Computed values

With r2SCAN+rVV10, we obtain for Cl4Hf3N2Ti [P3m1] a unit cell volume of 167.8 Å³ and a number of formula units Z of 1.

With r²SCAN, we obtain for TiAu4 [I4/m] a unit cell volume (10 atoms) of 169.5 Å³.

With r2SCAN+rVV10, we obtain for O3Rb2Sn2 [Pm-3m] a volume of the conventional unit cell (Z = 4) of 635.9 Å³.

Calculations on CoLaSi [P4/nmm] with r2SCAN+rVV10 yield a cell volume of 118.4 Å³ and a number of formula units Z of 2.